SrS3 (space group P-421m), P on S's site, site 2c at 0 0.5 0.19
functional: r2SCAN with HSE06 band edges
remark: further charges may be stable
full width at half maximum of the emission band at 300 K for electron capture at charge 0: 0.41 eV

trigonal F9 Na2 Rb3 U1 (space group P-3m1)
functional: hybrid DFT (HSE06)
calculated band gap: 3.6 eV

tetragonal Ir1 Ti2 (space group I4/mmm)
functional: PET-OMat-S (machine-learned potential)
lowest optical phonon frequency at Γ (imaginary shown as negative): 169.2 cm⁻¹

rhombohedral Ca1 Pb1 S2 (space group R-3m)
functional: DFT (r2SCAN)
lowest optical phonon frequency at Γ (imaginary shown as negative): 67.47 cm⁻¹
direction-averaged lattice contribution to the thermal conductivity at 300 K: 2.416 W m-1 K-1
in-plane (⊥ c) lattice thermal conductivity at 300 K: 2.537 W m-1 K-1
phonon thermal conductivity along the c-axis at 300 K: 2.174 W m-1 K-1
Tr(κ_L)/3 at 300 K with zero isotopic mass variance: 2.426 W m-1 K-1

tetragonal Cd1 Se2 Sn2 Te1 (space group I4/mmm)
functional: PET-OMat-S (machine-learned potential)
atomic volume: 28 Å³/atom

monoclinic Ca3 N6 Pu1 Tb2 (space group C2/m)
functional: DFT (r2SCAN)
average electron effective mass: 3.40 m0

orthorhombic La1 Pt2 Si1 (space group Cmcm)
functional: the RPA on formation and cohesion (on r2SCAN's orbitals)
ΔE_f^RPA: -1.10 eV atom⁻¹

rhombohedral Mo1 O6 V3 (space group R3), double counting: fixed, bands: pbesol, kelvin: 600
functional: PBEsol+DMFT at 600 K with a fixed double counting, paramagnetic
paramagnetic DMFT band gap: 0.0 eV
largest long-lived local moment of the paramagnet along a single axis from dynamical mean-field theory: 1.88 μ_B
largest single-axis instantaneous local moment from dynamical mean-field theory: 2.24 μ_B

tetragonal Cu1 Ga3 (space group P4/mmm)
functional: DFT (r2SCAN)
Bader volume averaged over Cu sites: 13.1 Å3
Bader volume averaged over Ga sites: 16.3 Å3

tetragonal Ag2 Pt2 Zn1 (space group I4/mmm)
functional: optB86b-vdW
atomic volume: 16 Å³/atom

hexagonal Er1 Pd1 Zn1 (space group P-62m), (11-21) face, PdZn termination above Er and, on the other side, 2 Pd termination above 2 Er
functional: DFT (r2SCAN)
avg. surface energy γ_s: 1.22 J/m^2
mean tensile surface stress averaged over in-plane directions: 0.8 N/m

FrPaBr6 (space group R-3m)
functional: r2SCAN+rVV10 shifted to the HSE06 gap
long-wavelength refractive index: 1.84
optical dielectric constant: 3.39
real part of the complex refractive index at 589 nm: 1.91
birefringence in the long-wavelength limit: 0.001
birefringence at a wavelength of 589 nm: 0.001
reciprocal dispersive power: 16